Simulation summary

r²SCAN run on Ge13C (space group I-4m2) finished: cell volume = 591.7 Å³, number of atoms in the cell = 28, volume per atom = 21.13 Å³
PBEsol run on InGa5TlSb7 (space group R3m) finished: conventional cell volume (hexagonal axes, 42 atoms) = 1282 Å³
PET-OMat-S (machine-learned potential) run on β-brass (CuZn) (space group Pm-3m) finished: unit cell volume = 25.92 Å³, number of formula units Z = 1, volume per atom = 12.96 Å³
PBEsol run on HfTi3N4 (space group Pmm2) finished: unit cell volume = 78.89 Å³, number of formula units Z = 1
r²SCAN+rVV10 run on RbCaNpCl6 (space group P-31c) finished: volume of the conventional unit cell = 599.4 Å³, number of formula units Z = 2, volume per atom = 33.30 Å³
PBEsol run on ScGaAl2N4 (space group C2/m) finished: volume of the conventional unit cell = 149.3 Å³, number of formula units Z = 2
r²SCAN run on Rb3TaO4 (space group Pnma) finished: unit cell volume = 696.6 Å³, number of atoms in the cell = 32
r²SCAN run on KCaAg10 (space group P6/mmm) finished: volume of the unit cell = 254.9 Å³, number of atoms in the cell = 12